DFT results

* lead tungstate (PbWO4) (Cmcm): PBEsol (remark: doubtful) electron effective mass m* 0.57 m_0
* Mg2HgCdS4 (I-42m): r²SCAN shifted to the HSE06 gap calculated absorption onset energy minus bandgap 0.03 eV, optical absorption edge at 10 μm⁻¹ (direct transitions only) 3.61 eV, direct-transition absorption coefficient α(589 nm) 0.00 per μm, ideal PCE at 0.5 μm absorber thickness (direct transitions only) 10.1 %
* AuPbSb (P63mc): r²SCAN+rVV10 5d orbital population per Au atom (occupied states) 9.6, gold 5d band centre (filled states only, Fermi level at zero) -5.09 eV, 6s orbital population per Pb atom (occupied states) 1.9, lead 6s band centre (filled states only, Fermi level at zero) -8.40 eV, 6p orbital population per Pb atom (occupied states) 2.0, lead 6p band centre (filled states only, Fermi level at zero) -3.58 eV
* Ir2VSi (P4/mmm): r2SCAN D(EF) 0.36 per eV per atom
* Nb12AlSn3 (Pmmm): r2SCAN bulk modulus K 170 GPa
* Al3Cu2 (I4/mmm), under 4 GPa: HISS N(E) within ~0.2 eV of EF 0.252 states/eV per atom
* CdZn3SeTeS2 (Amm2): PET-MAD-S 1.6 (machine-learned potential) shear modulus (VRH average) 25.27 GPa, E_VRH 66.32 GPa, frequency of the highest optical mode at Γ in the computed cell 291.6 cm^-1, energy of mixing ΔE_mix (reference states: CdZn3SeTe3 and CdZn3SeS3, both in space group Amm2) 5.909 meV atom⁻¹, Poisson's ratio (Voigt–Reuss–Hill average) 0.312, isotropic aggregate VP 4.289 km s⁻¹
* BaCdSbH (P4/nmm): r²SCAN+rVV10 modulus of rigidity (G) 22.1 GPa, modulus of elasticity in tension 55.1 GPa, transverse contraction ratio 0.25, density 6.19 g/cm^3, bulk modulus B 33.2 GPa, elastic anisotropy index Aᵁ 1.3
* Rb6IBr5 (C2/m): r²SCAN+rVV10 nearest-neighbour Rb–Br distance 3.36 Å, nearest-neighbour Rb–I distance 3.57 Å
* chalcopyrite cadmium germanium arsenide, Li atom occupying a Cd lattice site, on 1 of 8 sublattice sites: N12 substitution energy 0.1 eV
* chalcopyrite MgSnSb2, 600 K: r²SCAN+rVV10 third-order force as a percentage of the second-order force for classical thermal displacements 28, 4ph percentage of the scattering rate of heat-carrying modes 30, coherence contribution to lattice thermal conductivity in percent 3
* vanadium oxytrifluoride (VOF3) (P2_1/c), F self-interstitial, chemical potential limit: equilibrium with host decomposition phases: r²SCAN+rVV10 with HSE06 band edges charge-state +2 formation energy (EF at the VB maximum) 1.16 eV, charge-state +1 formation energy (EF at the VB maximum) 0.58 eV, charge-state 0 formation energy (EF at the VB maximum) 2.97 eV, charge-state -1 formation energy (EF at the VB maximum) 6.07 eV